DFT results

Calculations on Ba₂RhNbO₆ (Fm3̄m, cubic) (at T = 600 K) with r²SCAN yield a phonon frequency at which cumulative κ_lat reaches 50% of the total of 80 1/cm and a phonon frequency at which cumulative κ_lat reaches 90% of the total of 297 1/cm.
With r²SCAN, we obtain for YBi2O4I (P4/mmm) (at 300 K) a phonon frequency at which cumulative κ_lat reaches 50% of the total of 71 1/cm and a phonon frequency at which cumulative κ_lat reaches 90% of the total of 270 1/cm.
Calculations on InAlO3 (R-3) (at 300 K) with r²SCAN yield a phonon frequency at which cumulative κ_lat reaches 50% of the total of 74 1/cm and a phonon frequency at which cumulative κ_lat reaches 90% of the total of 237 1/cm.
With r2SCAN+U, we obtain for delafossite AgCrO₂ (R3̄m, rhombohedral) (at T = 600 K) a phonon frequency at which cumulative κ_lat reaches 50% of the total of 148 1/cm and a phonon frequency at which cumulative κ_lat reaches 90% of the total of 327 1/cm.
Calculations on Pt₂SnO₆ (C2/m, monoclinic) (at T = 300 K) with r2SCAN+rVV10 yield a phonon frequency at which cumulative κ_lat reaches 50% of the total of 98 1/cm and a phonon frequency at which cumulative κ_lat reaches 90% of the total of 215 1/cm.
Calculations on Ra2MgMoO6 (Fm-3m) (at 300 K) with r²SCAN yield a phonon frequency at which cumulative κ_lat reaches 50% of the total of 60 1/cm and a phonon frequency at which cumulative κ_lat reaches 90% of the total of 235 1/cm.
Calculations on BiS₂ (C2/m, monoclinic) (at T = 300 K) with r2SCAN+rVV10 yield a phonon frequency at which cumulative κ_lat reaches 50% of the total of 30 1/cm and a phonon frequency at which cumulative κ_lat reaches 90% of the total of 104 1/cm.
With r²SCAN, we obtain for Rb2NaAl3F12 (P21/m) (at 300 K) a phonon frequency at which cumulative κ_lat reaches 50% of the total of 143 1/cm and a phonon frequency at which cumulative κ_lat reaches 90% of the total of 538 1/cm.
Calculations on CaFe₃O₅ (Cmcm, orthorhombic) (at T = 600 K) with r2SCAN+U yield a phonon frequency at which cumulative κ_lat reaches 50% of the total of 90 1/cm and a phonon frequency at which cumulative κ_lat reaches 90% of the total of 286 1/cm.
With r²SCAN, we obtain for BeSe (P4₂/mnm, tetragonal) (at T = 300 K) a phonon frequency at which cumulative κ_lat reaches 50% of the total of 86 1/cm and a phonon frequency at which cumulative κ_lat reaches 90% of the total of 158 1/cm.
Calculations on PtS₂ (R3̄m, rhombohedral) (at T = 300 K) with r2SCAN+rVV10 yield a phonon frequency at which cumulative κ_lat reaches 50% of the total of 91 1/cm and a phonon frequency at which cumulative κ_lat reaches 90% of the total of 138 1/cm.
With r2SCAN+U, we obtain for NiPdV₂O₈ (P3̄m1, trigonal) (at T = 300 K) a phonon frequency at which cumulative κ_lat reaches 50% of the total of 76 1/cm and a phonon frequency at which cumulative κ_lat reaches 90% of the total of 247 1/cm.